Within DFT-r2SCAN, Zr3FeZn2 (Cmmm) is found to have an electric field gradient Vzz at Fe of -0.44 ×10²¹ V/m² and a η of the EFG at Fe of 0.70.
Within r2SCAN+rVV10, monoclinic stannic bromide (SnBr4) (No. 14) is found to have a formation energy per atom of -0.7 eV atom⁻¹. As measured, it has a formation enthalpy of -90.2 kcal/mol (298 K).